According to RPBE, the (110) surface of BaIrSi (P213) has an adsorption energy of N by RPBE of -0.13 eV. According to RPBE, LaIrIn4 (Cmcm) has an adsorption energy of N by RPBE of 0.24 eV.